Calculations on Mg2ZrPd [F-43m] with DFT (r2SCAN) yield a unit-cell volume of 295.8 Å³ and a number of atoms in the cell of 16. Calculations on Ta4W [I4/m] with hybrid DFT (HSE06) yield a unit-cell volume (Z = 2) of 176.4 Å³. Calculations on fcc Al with DFT-PBEsol yield a unit-cell volume (4 atoms) of 64.70 Å³. Calculations on YFeNi4 [P-6m2] with DFT (r2SCAN) yield a unit-cell volume of 81.90 Å³ and a number of atoms in the cell of 6. With MACE-MPA-0 (machine-learned potential), we obtain for CaNiF6 [R-3] a unit-cell volume (hexagonal axes) of 353.9 Å³ and a number of formula units Z of 3. Calculations on NaCaIrH6 [F-43m] with DFT (r2SCAN) yield a unit-cell volume of 369.4 Å³ and a number of atoms in the cell of 36. With MACE-MPA-0 (machine-learned potential), we obtain for SeO3 [Pnna] a unit-cell volume (16 atoms) of 185.1 Å³. Calculations on Th(CN2)2 [I4/mmm] with r2SCAN+D4 yield a unit-cell volume of 186.9 Å³ and a number of formula units Z of 2. Calculations on TiRuCoAl [Pmmm] with PET-OMat-S (machine-learned potential) yield a unit-cell volume (Z = 1) of 52.92 Å³ and a volume per atom of 13.23 Å³. With r2SCAN+rVV10, we obtain for SrAgPb2Cl8 [P2/m] a unit-cell volume of 354.7 Å³, a number of atoms in the cell of 12 and a volume per atom of 29.56 Å³. With DFT (r2SCAN), we obtain for body-centered cubic Na a unit-cell volume (2 atoms) of 75.42 Å³. Calculations on B2 RuAl [Pm-3m] with PBE0 yield a unit-cell volume (Z = 1) of 26.26 Å³.